First-principles data

HSEsol run on CsBi2Br7 (Pnma) finished: calculated minimum direct band gap = 3.45 eV, calculated density = 5.18 g/cm^3, formation energy ΔEcp relative to the most competing phases = 1 meV per atom
r2SCAN+rVV10 run on TlBa2I5 (I4/mcm) finished: calculated minimum direct band gap = 3.31 eV
DFT-HSE06 run on Ba2YInO5 (Ima2) finished: calculated minimum direct band gap = 3.37 eV
r2SCAN+rVV10 run on Na2LaSbSe4 (P2/m) finished: calculated minimum direct band gap = 1.69 eV
DFT-HSE06 run on Li2ZnO2 (Cm) finished: calculated minimum direct band gap = 4.08 eV, calculated density = 3.76 g/cm^3, formation energy ΔEcp relative to the most competing phases = 43 meV per atom
DFT-HSE06 run on HfAsPS2 (P3m1) finished: calculated minimum direct band gap = 1.53 eV
r2SCAN+rVV10 run on NbVO2F4 (P1) finished: calculated minimum direct band gap = 0.71 eV
DFT-HSE06 run on ZrTi2S6 (C2/m) finished: calculated minimum direct band gap = 1.25 eV
DFT-HSE06 run on TiSnF6 (P-1) finished: calculated minimum direct band gap = 3.85 eV
DFT-HSE06 run on AgBiTi2O6 (R3) finished: calculated minimum direct band gap = 3.80 eV
DFT-HSE06 run on rhombohedral AgBiSe2 (R-3m) finished: calculated minimum direct band gap = 1.44 eV, calculated density = 7.91 g/cm^3, formation energy ΔEcp relative to the most competing phases = 3 meV per atom [experiment: AgBiSe2 (room-temperature phase, hexagonal, P-3m1): density = 7.94 g/cm³ (298 K, X-ray)]
DFT-r2SCAN run on LuSF (P213) finished: calculated minimum direct band gap = 4.89 eV
DFT-HSE06 run on Rb2LiVO4 (Cmc21) finished: calculated minimum direct band gap = 5.69 eV
DFT-PBE run on MgZnS2 (P3m1) finished: calculated minimum direct band gap = 2.38 eV
DFT-HSE06 run on Cs2In2(Te4O10)(TeO3)2 (P-1) finished: calculated minimum direct band gap = 4.49 eV, bandgap calculated with spin–orbit coupling (SOC) = 4.40 eV, calculated density = 5.12 g/cm^3, formation energy ΔEcp relative to the most competing phases = -15 meV per atom
DFT-HSE06 run on Bi3O4I (C2/c) finished: calculated minimum direct band gap = 3.47 eV